{"compound": "Gd3La5O12", "space_group": "No. 1", "method": "r2SCAN", "shear modulus [GPa]": 47.2, "Young's modulus [GPa]": 126, "Poisson ratio": 0.33, "density [g/cm³]": 6.49, "hydrostatic bulk modulus [GPa]": 127, "universal anisotropy index": 0.17}
{"compound": "chalcopyrite CuBS2", "system": "T = 600 K", "method": "r2SCAN", "median free path (heat carriers) [nm]": 81, "median speed (heat carriers) [km/s]": 3.7, "median lifetime (heat carriers) [ps]": 17}
{"compound": "In8Ba8O19", "space_group": "No. 8", "system": "H interstitial", "method": "r²SCAN with HSE06 band edges", "transition level above valence band (+1/-1) [eV]": 1.82}
{"compound": "ordered PbSe0.8Te0.2", "space_group": "No. 166", "system": "(0001) biaxial strain, ε = +1%", "method": "HSE06", "theoretical band gap [eV]": 0.78}